r²SCAN run on BaSi7P10 [P1] finished: average total dielectric constant (electronic + ionic) = 13.7, average polar optical phonon (POP) energy = 24 meV, average phonon energy = 37 meV
r²SCAN run on scheelite-type strontium molybdate finished: average total dielectric constant (electronic + ionic) = 9.2, average polar optical phonon (POP) energy = 48 meV, average phonon energy = 44 meV [experiment: static permittivity = 9.49 (ceramic, microwave frequency)]
r²SCAN run on HgCd3Se4 [P-43m] finished: average total dielectric constant (electronic + ionic) = 13.1, average polar optical phonon (POP) energy = 18 meV, average phonon energy = 15 meV